Th4AlGe (space group I422) by r2SCAN+rVV10 -> calculated density 10.26 g/cm³, ΔE vs. competing phases 9 meV atom⁻¹, cohesive energy per atom 5.97 eV per atom, DOS at the Fermi level 0.88 per eV per atom
amorphous Si60B31Zn9 oxide by r2SCAN+rVV10 (remark: a learned potential made the glass) -> mass density (ρ) 2.333 g/cm³, elastic modulus (E) 46.8 GPa, average cation CN 3.66, average bond length 1.584 Å, formation energy per atom (E_form) -2.73 eV per atom
NbNiOs (space group P6_3/mmc) by r²SCAN -> calculated density 13.60 g/cm³, ΔE vs. competing phases -62 meV atom⁻¹, cohesive energy per atom 6.66 eV per atom, DOS at the Fermi level 0.42 per eV per atom
CaMgGe2P4 (space group I-4) by HSE06 -> calculated density 3.019 g/cm³, nearest-neighbor distance averaged over all atoms 2.407 Å, length of lattice vector a 6.242 Å, unit-cell edge length c 9.416 Å, Ge-site bond length averaged over the 4 nearest neighbours 2.316 Å
melt-quenched amorphous As32Ge31Te37 by r2SCAN+rVV10 (remark: a learned potential made the glass) -> mass density (ρ) 5.23 g/cm³
LiPd2Ga (space group I4/mmm) by r²SCAN -> calculated density 8.89 g/cm³, cohesive energy per atom 3.86 eV per atom, DOS at the Fermi level 0.217 per eV per atom
Ca2YMg2 (space group Cmmm) by r²SCAN -> calculated density 2.20 g/cm³
melt-quenched amorphous La0.8Si0.2O0.938N0.441 by r2SCAN+rVV10 (remark: a learned potential made the glass) -> mass density (ρ) 5.829 g/cm³, elastic modulus (E) 76.678 GPa, average cation CN 5.842, average bond length 2.392 Å, formation energy per atom (E_form) -2.861 eV per atom
Ti8TaW11N20 (space group Pm) by r²SCAN -> calculated density 12.02 g/cm³, cohesive energy per atom 6.80 eV per atom, DOS at the Fermi level 0.18 per eV per atom
AgPb2 (space group I4/mcm), no spin by r²SCAN -> calculated density 11.07 g/cm³, cohesive energy per atom 2.82 eV per atom, DOS at the Fermi level 0.376 per eV per atom
Ti6MoCo5 (space group Immm) by r²SCAN -> calculated density 6.86 g/cm³, ΔE vs. competing phases 10 meV atom⁻¹, cohesive energy per atom 5.13 eV per atom, DOS at the Fermi level 0.50 per eV per atom
In4AlAs5 (space group I-4m2) by HSE06 -> calculated density 5.242 g/cm³, nearest-neighbor distance averaged over all atoms 2.593 Å, length of lattice vector a 4.257 Å, unit-cell edge length c 30.09 Å, As-site bond length averaged over the 4 nearest neighbours 2.608 Å
amorphous Ge23Sb18Te59 by a learned potential -> mass density (ρ) 5.767 g/cm³, number density of atoms 30.489 atoms/nm³, average coordination number 3.096
Ba2Nd3Te6 (space group C2/m) by r2SCAN+rVV10 -> calculated density 5.66 g/cm³, ΔE vs. competing phases 27 meV atom⁻¹, DOS at the Fermi level 0.31 per eV per atom
Fe7Co (space group Cmmm) by r²SCAN -> calculated density 8.05 g/cm³
Ag2PbSe3 (space group Cmc21) by GGA-PBEsol -> calculated density 6.539 g/cm³, nearest-neighbor distance averaged over all atoms 2.595 Å, length of lattice vector a 12.91 Å, lattice constant b 7.371 Å, unit-cell edge length c 7.041 Å, average nearest-neighbor distance around Se (CN = 4) 2.629 Å